{"compound": "V₂Ni₅Pd", "space_group": "I4/mmm, tetragonal", "method": "DFT (PBEsol)", "energy of mixing from VPd3 and VNi3 in the Pm-3m structure [meV/atom]": 38.90, "Poisson's ratio (Hill average)": 0.307, "longitudinal speed of sound in a polycrystal [km/s]": 6.318, "transverse speed of sound in a polycrystal [km/s]": 3.333, "elastic Debye temperature [K]": 492.0}